DFT results

We ran r2SCAN+rVV10 on In$_4$Se$_3$(100) (Pnnm) covered by Ir$_2$Si(100) (Pnma) (remark: this method failed a lab check: work of separation) and found that its ideal work of separation is 2.59 J/m².

We ran r2SCAN+rVV10 on KF (100)/LiCoO2 (0001), coincidence cell 2 and found that its ideal work of separation is 1.14 J/m², its minimum atom–atom distance between film and substrate is 1.77 Å and its interfacial dipole shift is 0.132 eV.

When 6H SiC(0001)B covered by Nb$_2$GaC(0001) (P6$_3$/mmc) is calculated with r2SCAN+rVV10 (remark: this method failed a lab check: work of separation), the ideal work of separation is 5.67 J/m².

When NbB$_2$(0001) (P6/mmm) covered by PdGe(111) (Pnma) is calculated with r2SCAN+rVV10, the ideal work of separation is 4.10 J/m², the minimum atom–atom distance between film and substrate is 2.55 Å and the work function difference (PdGe minus NbB$_2$) is 0.108 eV.

We ran r2SCAN+rVV10 on Pnma TiSi(110) on R-3m Bi(01-12) and found that its ideal work of separation is 1.18 J/m², its minimum atom–atom distance between film and substrate is 2.72 Å and its work function difference (TiSi minus Bi) is 0.28 eV.

We ran r2SCAN+rVV10 on Fd-3m ScNi2(110) on Pm-3m LaAlO3(110) (remark: this method failed a lab check: work of separation) and found that its ideal work of separation is 1.89 J/m².

We ran r2SCAN+rVV10 on Ba$_2$ZrS$_4$(001) (I4/mmm) covered by Ag$_2$SiO$_3$(001) (P2$_1$2$_1$2$_1$) and found that its ideal work of separation is 1.37 J/m², its minimum atom–atom distance between film and substrate is 2.31 Å and its interfacial dipole shift is 0.929 eV.

We ran r2SCAN+rVV10 on Pnma Cr3C2(100) on Fddd Sc2Te3(001) (remark: this method failed a lab check: work of separation) and found that its ideal work of separation is 1.66 J/m².

When the K(110)/PtSi(111) (MnP type) interface is calculated with r2SCAN+rVV10, the ideal work of separation is 1.33 J/m², the adhesion work (no more than twice the surface energy of the metal) is 0.26 J/m², the Young's contact angle is 0 degrees and the interlayer distance at the interface is 2.14 Å.

When P-3m1 Li2CeP2(0001) on R3m InSe(0001) is calculated with r2SCAN+rVV10, the ideal work of separation is 0.395 J/m², the minimum atom–atom distance between film and substrate is 2.64 Å and the interfacial dipole shift is -0.652 eV.

We ran r2SCAN+rVV10 on P-3m1 La2O2Se(0001) on Ia-3 Gd2O3(110) and found that its ideal work of separation is 1.30 J/m², its minimum atom–atom distance between film and substrate is 2.19 Å and its interfacial dipole shift is 0.607 eV.

When ScNbO$_4$(11-1) (P2/c) covered by In(110) (I4/mmm) is calculated with r2SCAN+rVV10 (remark: this method failed a lab check: work of separation), the ideal work of separation is 0.53 J/m².